Calculated properties

NiTiO3 (nickel titanium trioxide) (R3c)
functional: r2SCAN, with HSE06's ε∞
total (electronic + ionic) dielectric constant: 22.3
measured: NiTiO3 (R-3): static permittivity 18 (ceramic)

Ca1 O12 Ti4 Y3 (P1)
functional: r2SCAN+U and HSE06
total (electronic + ionic) dielectric constant: 23.2